Computed values

## orthorhombic Zn$_{2}$BaP$_{2}$ (Pnma)
the study of doping limits (r2SCAN, against HSE06's band edges) results
n-type doping limit below the conduction band minimum: -0.127 eV
p-type doping limit above the VBM: -0.67 eV

## double perovskite PtZnLa$_{2}$O$_{6}$
r²SCAN results
CBM shift per unit temperature at 300 K excluding lattice expansion: -0.37 meV/K
zero-point renormalization of the conduction band minimum at fixed lattice parameters: -197 meV
CBM renormalization at 300 K without thermal expansion: -256 meV

## tetragonal W$_{3}$Ti (P4/mmm)
r²SCAN results
K$_{0}$: 261 GPa

## orthorhombic Y2TiO5 (Pnma), interstitial O
HSE06 results
(+1/0) defect level above the top of the valence band: 0.01 eV
(+1/0) defect level below the bottom of the conduction band: 5.17 eV
(0/-2) defect level above the top of the valence band: 2.63 eV
(0/-2) defect level below the bottom of the conduction band: 2.55 eV

## orthorhombic C$_{6}$H$_{4}$INS$_{2}$ (P2$_{1}$2$_{1}$2$_{1}$)
r2SCAN+rVV10 results
distance between the nearest carbon and hydrogen atoms: 1.08 Å
minimum C–C interatomic distance: 1.38 Å
distance between the nearest nitrogen and sulfur atoms: 1.60 Å
distance between the nearest hydrogen and iodine atoms: 3.03 Å

## monoclinic Fe$_{2}$CoNiSr$_{4}$O$_{12}$ (Cm)
r2SCAN+U results
plasma energy ħω_p: 2.37 eV
rms electron group velocity at E$_{F}$: 3.50 ×10⁵ m/s
bulk resistivity × electron mean free path: 38.7 ×10⁻¹⁶ Ω m²
ω$_{p}$,min: 2.30 eV
maximum plasma frequency: 2.45 eV
ρλ product along the best axis: 35.1 ×10⁻¹⁶ Ω m²

## Ca6MgAl2 (Immm)
r²SCAN results
plasma energy ħω_p: 2.04 eV
rms electron group velocity at E$_{F}$: 2.56 ×10⁵ m/s
bulk resistivity × electron mean free path: 33.1 ×10⁻¹⁶ Ω m²
ω$_{p}$,min: 1.98 eV
maximum plasma frequency: 2.13 eV
ρλ product along the best axis: 31.2 ×10⁻¹⁶ Ω m²

## Pnma Ca2SiO4(100) on R-3m TlErS2(0001)
r2SCAN+rVV10 results
work per unit area to separate the interface into two free surfaces: 0.52 J/m²
shortest distance across the interface: 2.57 Å
interface dipole Δ: -0.86 eV